First-principles data

Pb$_2$Hg$_2$S$_3$Te (No. 38) was studied in SG4, where its cell volume V (16 atoms) equals 477.8 Å³.
Within PET-OMAD-S (machine-learned potential), SrZn$_2$GeSi (No. 107) is found to have a unit cell volume of 191.0 Å³ and a number of atoms in the cell of 10.